Simulation summary

When Hg2SO4 (Pmma, No. 51) is calculated with r²SCAN+D4, the unit cell volume (14 atoms) is 232.1 Å³.

We ran r2SCAN meta-GGA on BaYCuSe3 (Cmcm, No. 63) and found that its unit cell volume (24 atoms) is 622.6 Å³.

We ran r²SCAN+rVV10 on Ba3Lu4O9 (R32, No. 155) and found that its unit cell volume (hexagonal axes, 48 atoms) is 767.0 Å³.

When WMoAl2N4 (P3m1, No. 156) is calculated with DFT (PBEsol), the unit cell volume (8 atoms) is 88.48 Å³.

When Ba2CoPtN (P4/mmm, No. 123) is calculated with MACE-MPA-0 (machine-learned potential), the unit cell volume is 115.9 Å³ and the number of formula units Z is 1.

When CuCrO2 (C2/m, No. 12) is calculated with PET-OMat-S+D3(BJ) (machine-learned potential) (remark: doubtful), the unit cell volume is 89.61 Å³, the number of formula units Z is 2 and the volume per atom is 11.20 Å³.

When β-Pd3Mg (Pm-3m) is calculated with DFT (PBE), the unit cell volume is 62.47 Å³ and the number of formula units Z is 1.

When Ti3GaN (Cmcm) is calculated with HSE06 hybrid DFT, the unit cell volume is 268.3 Å³ and the number of formula units Z is 4.